Simulation summary

1. LaAg6F12 [R-3, no. 148]: r2SCAN site moments (Ag) 0.32 μB
2. EuSn [Cmcm]: r2SCAN site moments (Eu) 6.90 μB, site moments (Sn) -0.04 μB
3. NaUI4 [C2/m, no. 12]: r2SCAN+rVV10 site moments (U) 2.83 μB
4. Hf2Mn [Cmcm, no. 63]: r2SCAN site moments (Mn) 3.74 μB
5. La5Sn3Br [P63/mcm, no. 193]: r2SCAN site moments (Sn) -0.07 μB
6. CrCo3Ni2 [C2/m, no. 12]: r2SCAN site moments (Cr) -2.73 μB
7. Cr3CoNi12 [P4/mmm]: r2SCAN site moments (Co) 2.16 μB
8. Rb2Pa(PO4)2 [P-3, no. 147]: r2SCAN site moments (Pa) 0.81 μB
9. ZnMn2Se4 [Fd-3m, no. 227]: r2SCAN site moments (Zn) 0.03 μB, site moments (Mn) 3.97 μB, site moments (Se) -0.09 μB
10. ZnPtRh2O6 [Cmmm, no. 65]: r2SCAN site moments (Pt) 0.15 μB, site moments (Rh) 0.32 μB
11. Cs2NaMnI6 [P-3m1, no. 164]: r2SCAN+U+rVV10 site moments (Mn) 4.41 μB, site moments (I) -0.07 μB
12. MoFe2Ge3 [Pmc21, no. 26]: r2SCAN site moments (Mo) -0.09 μB